Calculated properties

## tetragonal Ga₂FeTe₄ (P-42m, tetragonal), [001] axis strained uniaxially by -2.4%
r²SCAN results
remark: not the ground state; without LO-TO splitting
highest zone-center phonon frequency: 226 cm-1

## monoclinic WCaSr₂O₆ (001), O termination above 2 Sr and, on the other side, 2 O termination above CaW
r²SCAN results
mean surface energy: 1.10 J/m²
filled surface states above valence top: 0.65 eV
mean tensile surface stress averaged over directions: 0.9 N/m

## orthorhombic HgLi₂GeS₂Se₂ (Fmm2, orthorhombic)
DFT-LDA results
calculated band gap: 1.0 eV

## orthorhombic IrNiMnScY (Pbcm, orthorhombic)
r²SCAN results
largest atomic moment: 3.66 μB
magnetisation: 0.00 T
size of the spin polarisation at Fermi level: 0.00 %
lead of parallel spins over the best other order: -28 meV per magnetic atom

## monoclinic PuCe₂Na₃Te₆ (C2/m, monoclinic)
r2SCAN+rVV10 results
electrons per atom (filled shells, Ce 5d): 1.8
electrons per atom (filled shells, Ce 4f): 1.2
band centre from the valence band top (filled shells, Ce 4f): -0.22 eV
electrons per atom (filled shells, Pu 6d): 2.1
electrons per atom (filled shells, Pu 5f): 5.3
band centre from the valence band top (filled shells, Pu 5f): -1.08 eV

## monoclinic stannous fluoborate (C2/m, monoclinic)
r2SCAN+rVV10 results
nearest neighbours (B–F): 1.40 Å
nearest neighbours (Sn–F): 2.50 Å

## P42/mnm MgF2(110) on Fm-3m Mg2Sn(110), fit 2
r2SCAN+rVV10 results
work of separation: 0.856 J/m²
shortest distance across: 2.20 Å
interface dipole: -0.528 eV

## orthorhombic NiFe₂Cr (Cmm2, orthorhombic)
r2SCAN with spin–orbit coupling results
orbital moments (spins along b, Cr): -0.010 μB
orbital moments (spins along b, Ni): 0.028 μB
orbital moments (spins along c, Cr): 0.000 μB
orbital moments (spins along c, Ni): 0.025 μB